r2SCAN meta-GGA predicts that Ga2AlB3 (P-1, No. 2) has a density of 4.61 g/cm³, an energy relative to competing phases of 129 meV/atom, an E_coh of 4.55 eV atom⁻¹ and a density of states at the Fermi energy of 0.18 per eV per atom.
r2SCAN+rVV10 predicts that amorphous (ZnO)0.889(Al2O3)0.061(In2O3)0.05 (remark: a learned potential made the glass) has a density of 5.446 g/cm³, a Young's modulus E of 98.148 GPa, an average cation CN of 4.284, an average bond length of 1.979 Å and a ΔE_form of -1.776 eV atom⁻¹.
r2SCAN meta-GGA gives V2MnCoIr2Al2 (P-4m2, No. 115) a density of 10.3 g/cm³.
r2SCAN+rVV10 gives amorphous Ge6Sb50Te28S16 (at.%) (remark: a learned potential made the glass) a density of 5.495 g/cm³, a Young's modulus E of 23.862 GPa, an average coordination number Z of 2.770, an average bond length of 2.770 Å and a ΔE_form of -0.009 eV atom⁻¹.
r2SCAN+rVV10 gives Sr4Bi2O (I4mm) a density of 5.96 g/cm³, an energy relative to competing phases of -72 meV/atom and an E_coh of 3.98 eV atom⁻¹.
r2SCAN meta-GGA predicts that WNb2C3 (Amm2, No. 38) has a density of 10.04 g/cm³, an average nearest-neighbour interatomic distance of 2.231 Å, a cell length a of 2.857 Å, a b lattice parameter of 2.998 Å, a c-axis length of 15.67 Å and a mean distance between the niobium site and the 6 closest atoms of 2.265 Å.
r2SCAN meta-GGA gives Gd2LuNi9 (R-3m, No. 166) a density of 10.03 g/cm³, an energy relative to competing phases of 19 meV/atom, an E_coh of 4.86 eV atom⁻¹ and a density of states at the Fermi energy of 0.71 per eV per atom.
r2SCAN meta-GGA predicts that La2Rh2O7 (Fd-3m) has a density of 6.91 g/cm³, an energy relative to competing phases of 25 meV/atom, an E_coh of 5.73 eV atom⁻¹ and a density of states at the Fermi energy of 0.25 per eV per atom.
r2SCAN+rVV10 predicts that amorphous (Nb2O5)0.77(Ga2O3)0.23 (remark: a learned potential made the glass) has a density of 4.214 g/cm³, a Young's modulus E of 67.3 GPa, an average cation CN of 5.28, an average bond length of 1.936 Å and a ΔE_form of -2.68 eV atom⁻¹.
r2SCAN meta-GGA predicts that CoNi2InSb (P3m1, No. 156) has a density of 8.978 g/cm³, an average nearest-neighbour interatomic distance of 2.478 Å, a cell length a of 4.116 Å, a c-axis length of 5.205 Å and a mean distance between the cobalt site and the 11 closest atoms of 2.666 Å.
r2SCAN+rVV10 gives silver(I) cyanide (R3m, No. 160) a density of 4.43 g/cm³, an energy relative to competing phases of 507 meV/atom and an E_coh of 4.73 eV atom⁻¹. Experimentally, AgCN (R3m) has a density of 3950 kg/m³ (298 K).
a learned potential predicts that amorphous Ge25Si8Te40.9Se26.1 (at.%) has a density of 4.635 g/cm³, a number density of 29.949 atoms/nm³ and a MCN of 2.697.
r2SCAN+rVV10 gives amorphous Zr90Ba10 oxynitride with 40% N (remark: a learned potential made the glass) a density of 5.573 g/cm³, a Young's modulus E of 133 GPa, an average cation CN of 6.12, an average bond length of 2.240 Å and a ΔE_form of -2.80 eV atom⁻¹.
r2SCAN+rVV10 predicts that Pt2VO7 (Cc, No. 9) (NM calculation) has a density of 8.81 g/cm³, an E_coh of 4.93 eV atom⁻¹ and a density of states at the Fermi energy of 0.525 per eV per atom.
r2SCAN+U+rVV10 predicts that CsMo2Br7 (I41/amd) has a density of 4.82 g/cm³ and an energy relative to competing phases of 69 meV/atom.
r2SCAN+rVV10 predicts that amorphous Bi43Pb37Ba20 oxide (remark: a learned potential made the glass) has a density of 7.46 g/cm³.
r2SCAN+rVV10 gives bismuth arsenide (Fm-3m, No. 225) a density of 8.90 g/cm³, an E_coh of 2.80 eV atom⁻¹ and a density of states at the Fermi energy of 0.038 per eV per atom.
r2SCAN meta-GGA predicts that HfMo (Pm-3m, No. 221) has a density of 12.56 g/cm³, an E_coh of 5.97 eV atom⁻¹ and a density of states at the Fermi energy of 1.615 per eV per atom.
r2SCAN+rVV10 predicts that LaMn2SnBi5 (P4/mmm, No. 123) has a density of 9.28 g/cm³, an energy relative to competing phases of 292 meV/atom, an E_coh of 3.07 eV atom⁻¹ and a density of states at the Fermi energy of 0.59 per eV per atom.
GGA-PBEsol gives Ba2In (I4/mcm, No. 140) a density of 4.728 g/cm³, an average nearest-neighbour interatomic distance of 3.611 Å, a cell length a of 8.374 Å, a c-axis length of 7.803 Å and a mean distance between the indium site and the 10 closest atoms of 3.669 Å.
r2SCAN meta-GGA predicts that Sr2CoRh3 (R-3m, No. 166) has a density of 8.02 g/cm³, an energy relative to competing phases of 63 meV/atom, an E_coh of 4.26 eV atom⁻¹ and a density of states at the Fermi energy of 0.68 per eV per atom.
r2SCAN meta-GGA gives Co5Si6 (Immm) a density of 6.377 g/cm³, an average nearest-neighbour interatomic distance of 2.336 Å, a cell length a of 3.883 Å, a b lattice parameter of 5.399 Å, a c-axis length of 11.51 Å and a mean distance between the Si site and its first-shell neighbors of 2.537 Å.
r2SCAN+rVV10 predicts that amorphous (SnO2)0.8(SiO2)0.12(WO3)0.08 (remark: a learned potential made the glass) has a density of 6.20 g/cm³.
r2SCAN+rVV10 gives Ba5Pa3Te12 (P-62m, No. 189) a density of 6.15 g/cm³, an energy relative to competing phases of -2 meV/atom, an E_coh of 4.61 eV atom⁻¹ and a density of states at the Fermi energy of 0.34 per eV per atom.